NpCuPO (P4/nmm) by DFT-r2SCAN -> electrons per atom (filled shells, Np 6d) 1.8, band centre from the Fermi level (filled shells, Np 6d) -4.80 eV, electrons per atom (filled shells, Np 5f) 4.0, band centre from the Fermi level (filled shells, Np 5f) -1.32 eV, electrons per atom (filled shells, Cu 3d) 9.7, band centre from the Fermi level (filled shells, Cu 3d) -3.35 eV
SrScPuO6 (P-31c) by r2SCAN+U -> electrons per atom (filled shells, O 2p) 4.7, band centre from the valence band top (filled shells, O 2p) -1.99 eV
CsNaThO3 (P2_1/m) by DFT-r2SCAN -> electrons per atom (filled shells, Cs 5p) 5.9, band centre from the valence band top (filled shells, Cs 5p) -7.67 eV, electrons per atom (filled shells, Th 6d) 1.5, band centre from the valence band top (filled shells, Th 6d) -1.93 eV, electrons per atom (filled shells, Th 5f) 0.7, band centre from the valence band top (filled shells, Th 5f) -0.91 eV
Ba2LaPuO6 (P21/c) by r2SCAN+U -> electrons per atom (filled shells, Pu 6d) 1.7, band centre from the valence band top (filled shells, Pu 6d) -2.83 eV, electrons per atom (filled shells, Pu 5f) 4.6, band centre from the valence band top (filled shells, Pu 5f) -1.40 eV, electrons per atom (filled shells, O 2p) 4.9, band centre from the valence band top (filled shells, O 2p) -1.86 eV
Mg2MnSbO6 (P1) by r2SCAN+U -> electrons per atom (filled shells, Mn 3d) 4.9, band centre from the valence band top (filled shells, Mn 3d) -3.56 eV, electrons per atom (filled shells, Sb 5s) 0.7, band centre from the valence band top (filled shells, Sb 5s) -8.66 eV, electrons per atom (filled shells, Sb 5p) 1.1, band centre from the valence band top (filled shells, Sb 5p) -5.38 eV
MgTi4O8 (F-43m) by r2SCAN+U -> electrons per atom (filled shells, Ti 3d) 2.0, band centre from the valence band top (filled shells, Ti 3d) -4.81 eV, electrons per atom (filled shells, O 2p) 5.0, band centre from the valence band top (filled shells, O 2p) -5.15 eV
Tl3CaPu2Te6 (C2/m) by r2SCAN+rVV10 -> electrons per atom (filled shells, Tl 6s) 1.9, band centre from the Fermi level (filled shells, Tl 6s) -4.67 eV, electrons per atom (filled shells, Tl 6p) 1.1, electrons per atom (filled shells, Pu 6d) 2.3, electrons per atom (filled shells, Pu 5f) 5.3, band centre from the Fermi level (filled shells, Pu 5f) -1.21 eV
Ba3Mg7Ge4 (C2/m) by DFT-r2SCAN -> electrons per atom (filled shells, Ba 5p) 6.0, band centre from the Fermi level (filled shells, Ba 5p) -13.61 eV, electrons per atom (filled shells, Ge 4s) 1.8, band centre from the Fermi level (filled shells, Ge 4s) -8.07 eV, electrons per atom (filled shells, Ge 4p) 4.3, band centre from the Fermi level (filled shells, Ge 4p) -1.85 eV
ScMn3Ge2 (P6_3/mmc) by DFT-r2SCAN -> electrons per atom (filled shells, Ge 4p) 3.5, band centre from the Fermi level (filled shells, Ge 4p) -3.39 eV
Zr6NiTe2 (P-62m) by DFT-r2SCAN -> electrons per atom (filled shells, Zr 4d) 3.2, band centre from the Fermi level (filled shells, Zr 4d) -1.86 eV, electrons per atom (filled shells, Ni 3d) 8.7, band centre from the Fermi level (filled shells, Ni 3d) -2.58 eV, electrons per atom (filled shells, Te 5s) 1.6, band centre from the Fermi level (filled shells, Te 5s) -13.20 eV
Tl(BF4)F (P-1) by DFT-r2SCAN -> electrons per atom (filled shells, Tl 6s) 1.3, band centre from the valence band top (filled shells, Tl 6s) -2.11 eV, electrons per atom (filled shells, Tl 6p) 0.4, band centre from the valence band top (filled shells, Tl 6p) -3.87 eV, electrons per atom (filled shells, B 2p) 0.8, band centre from the valence band top (filled shells, B 2p) -5.65 eV
Sr2AgAuAs2 (P-6m2) by r2SCAN+rVV10 -> electrons per atom (filled shells, Ag 4d) 9.8, band centre from the Fermi level (filled shells, Ag 4d) -5.57 eV, electrons per atom (filled shells, Au 5d) 9.7, band centre from the Fermi level (filled shells, Au 5d) -5.33 eV, electrons per atom (filled shells, As 4s) 1.8, band centre from the Fermi level (filled shells, As 4s) -11.43 eV
Ta2V3Al (R-3m) by DFT-r2SCAN -> electrons per atom (filled shells, Ta 5d) 4.1, band centre from the Fermi level (filled shells, Ta 5d) -1.60 eV, electrons per atom (filled shells, V 3d) 4.0, band centre from the Fermi level (filled shells, V 3d) -1.38 eV, electrons per atom (filled shells, Al 3p) 2.5, band centre from the Fermi level (filled shells, Al 3p) -2.84 eV
MnAu2(CN)8·8H2O (P-1) by r2SCAN+rVV10 -> electrons per atom (filled shells, Mn 3d) 5.2, band centre from the valence band top (filled shells, Mn 3d) -1.63 eV, electrons per atom (filled shells, Au 5d) 9.0, band centre from the valence band top (filled shells, Au 5d) -7.00 eV, electrons per atom (filled shells, C 2p) 2.6, band centre from the valence band top (filled shells, C 2p) -5.37 eV
Ca3Mg3InGa2 (P-62m) by DFT-r2SCAN -> electrons per atom (filled shells, In 5s) 1.6, band centre from the Fermi level (filled shells, In 5s) -5.63 eV, electrons per atom (filled shells, In 5p) 3.8, band centre from the Fermi level (filled shells, In 5p) -1.78 eV, electrons per atom (filled shells, Ga 4s) 1.6, band centre from the Fermi level (filled shells, Ga 4s) -5.80 eV
MnCu6Zn2 (C2/m) by DFT-r2SCAN -> electrons per atom (filled shells, Mn 3d) 5.7, band centre from the Fermi level (filled shells, Mn 3d) -3.23 eV, electrons per atom (filled shells, Cu 3d) 9.8, band centre from the Fermi level (filled shells, Cu 3d) -3.24 eV, electrons per atom (filled shells, Zn 3d) 10, band centre from the Fermi level (filled shells, Zn 3d) -7.70 eV
PrCo2Ge2 (I4/mmm) by DFT-r2SCAN -> electrons per atom (filled shells, Ge 4p) 3.0, band centre from the Fermi level (filled shells, Ge 4p) -3.27 eV
Ag2HfS3 (C2/m) by DFT-r2SCAN -> electrons per atom (filled shells, Ag 4d) 9.9, band centre from the valence band top (filled shells, Ag 4d) -3.20 eV, electrons per atom (filled shells, Hf 5d) 2.5, electrons per atom (filled shells, S 3p) 4.8, band centre from the valence band top (filled shells, S 3p) -3.25 eV
CdMnBr4 (R-3m) by r2SCAN+U+rVV10 -> electrons per atom (filled shells, Cd 4d) 10, band centre from the valence band top (filled shells, Cd 4d) -7.51 eV, electrons per atom (filled shells, Mn 3d) 5.2, band centre from the valence band top (filled shells, Mn 3d) -3.25 eV, electrons per atom (filled shells, Br 4p) 5.6, band centre from the valence band top (filled shells, Br 4p) -2.05 eV
BaNi2Sn2 (C2/m) by DFT-r2SCAN -> electrons per atom (filled shells, Sn 5p) 3.1, band centre from the Fermi level (filled shells, Sn 5p) -2.65 eV
Y2ScRh3 (P4/mmm) by DFT-r2SCAN -> electrons per atom (filled shells, Y 4d) 2.0, band centre from the Fermi level (filled shells, Y 4d) -2.62 eV, electrons per atom (filled shells, Sc 3d) 1.7, band centre from the Fermi level (filled shells, Sc 3d) -2.58 eV, electrons per atom (filled shells, Rh 4d) 8.4, band centre from the Fermi level (filled shells, Rh 4d) -2.62 eV
Ni3GaGe3 (R-3) by DFT-r2SCAN -> electrons per atom (filled shells, Ge 4s) 1.4, band centre from the Fermi level (filled shells, Ge 4s) -9.39 eV, electrons per atom (filled shells, Ge 4p) 2.8, band centre from the Fermi level (filled shells, Ge 4p) -4.53 eV
NaPbLaCl6 (P-31c) by r2SCAN+rVV10 -> electrons per atom (filled shells, Pb 6s) 2.0, band centre from the valence band top (filled shells, Pb 6s) -5.76 eV, electrons per atom (filled shells, Pb 6p) 1.2, electrons per atom (filled shells, La 5d) 1.5, electrons per atom (filled shells, La 4f) 0.2, band centre from the valence band top (filled shells, La 4f) -1.30 eV
Hf3TaAl8 (R3m) by DFT-r2SCAN -> electrons per atom (filled shells, Hf 5d) 3.2, band centre from the Fermi level (filled shells, Hf 5d) -2.27 eV, electrons per atom (filled shells, Ta 5d) 4.1, band centre from the Fermi level (filled shells, Ta 5d) -2.18 eV, electrons per atom (filled shells, Al 3p) 2.3, band centre from the Fermi level (filled shells, Al 3p) -4.42 eV